First-principles data

We ran MACE-MPA-0 (machine-learned potential) on Si2C in #156 and found that its unit cell volume (Z = 4) is 153.3 Å³.

When Zr2SnS6 in C2/m is calculated with r2SCAN+rVV10, the conventional cell volume is 437.8 Å³ and the number of atoms in the cell is 18.

When ordered MgSe0.125Te0.875 in #42 is calculated with PET-OMat-S (machine-learned potential), the cell volume V (64 atoms) is 2143 Å³.

When Ba5Mn2Te2F10 in #166 is calculated with r²SCAN, the unit cell volume (hexagonal axes, Z = 3) is 1292 Å³ and the volume per atom is 22.67 Å³.

When Pb4STe2Se in #139 is calculated with GGA-PBEsol, the conventional cell volume is 972.7 Å³, the number of formula units Z is 4 and the volume per atom is 30.40 Å³.

When CSi4 in #12 is calculated with PET-OMat-S (machine-learned potential), the unit cell volume is 316.6 Å³ and the number of formula units Z is 4.

When Zn4AlGa3P4O4 in #1 is calculated with GGA-PBEsol, the cell volume V is 247.4 Å³ and the number of formula units Z is 1.

We ran HSE on YZr2Al6 in P6/mmm and found that its volume of the conventional unit cell (9 atoms) is 168.5 Å³.